First-principles data

DFT-r2SCAN gives ScLi₂Ge₂ in I4/mmm a net moment of 0.00 μB/formula unit.
r2SCAN+U gives NpTlRbF₆ in P3̄1c a net moment of 3.00 μB/formula unit.